Computed values

Ca4Pd in I4/mmm
functional: r²SCAN
imaginary part of the interband dielectric function averaged over 800–2500 nm: 30.3
volume-normalized absorption cross-section of a small spherical particle in water, averaged over λ = 700–1350 nm: 5.5 μm² per μm³
volume-normalized absorption cross-section of a small spherical particle in water, averaged over λ = 400–700 nm: 65.2 μm² per μm³

HoRh6Ge4 in P-6m2
functional: r²SCAN
imaginary part of the interband dielectric function averaged over 800–2500 nm: 36.0
volume-normalized absorption cross-section of a small spherical particle in water, averaged over λ = 700–1350 nm: 4.5 μm² per μm³
volume-normalized absorption cross-section of a small spherical particle in water, averaged over λ = 400–700 nm: 14.1 μm² per μm³

Ca2Rh12Sb7 in P-6
functional: r²SCAN
imaginary part of the interband dielectric function averaged over 800–2500 nm: 34.7
volume-normalized absorption cross-section of a small spherical particle in water, averaged over λ = 700–1350 nm: 4.9 μm² per μm³
volume-normalized absorption cross-section of a small spherical particle in water, averaged over λ = 400–700 nm: 17.5 μm² per μm³